Computed values

formula; symmetry; method; cell volume V (hexagonal axes) [Å³]; number of formula units Z
CdAl4As4S; R3m, no. 160; PET-MAD-S 1.6 (machine-learned potential); 699.2; 3